DFT results

Crystal  Space group  Functional  Result
Ag2HgSiTe4  I-42m  PBEsol  unit cell volume 492.8 Å³; number of atoms in the cell 16
Ti4AlGe6Si  Pmm2  r2SCAN  unit-cell volume 188.4 Å³; number of formula units Z 1; volume per atom 15.70 Å³
Au7Ag  Pmmm  PBEsol  conventional cell volume (8 atoms) 135.5 Å³; volume per atom 16.94 Å³
Mo2VSi3  Amm2  PBEsol  unit cell volume 162.7 Å³; number of atoms in the cell 12
Ca3Mo2O7  Cc  r2SCAN+U  conventional cell volume 610.1 Å³; number of atoms in the cell 48
MnPS3  C2/m  rVV10  unit cell volume (20 atoms) 411.4 Å³
Cd2Zn2Se3Te  C2  LDA  conventional cell volume 405.1 Å³; number of formula units Z 2; volume per atom 25.32 Å³
Sc2Se2Te  R3m  LDA  unit cell volume (hexagonal axes) 359.5 Å³; number of formula units Z 3
Y2Cu3AuGe4  P-4m2  r2SCAN  unit cell volume (Z = 1) 175.1 Å³
hexagonal CaAl2O4  -  r2SCAN  cell volume V 535.9 Å³; number of atoms in the cell 42; volume per atom 12.76 Å³
cubic Laves phase Cr2Zr  -  AM05  conventional cell volume 349.4 Å³; number of atoms in the cell 24
Rh3Sn2Ge  P-62m  r2SCAN  cell volume 112.2 Å³; number of atoms in the cell 6
TaV2Ru3Co3Pt3  P-1  r2SCAN+rVV10  unit cell volume (12 atoms) 157.3 Å³; volume per atom 13.11 Å³
HfTiNbN3  Cmcm  PBEsol  cell volume V 250.9 Å³; number of atoms in the cell 24
V6O7F5  P1  r2SCAN+U  volume of the conventional unit cell (Z = 1) 193.7 Å³
Rb2ZrF6  I4/m  PBE0  cell volume V 426.8 Å³; number of atoms in the cell 18; volume per atom 23.71 Å³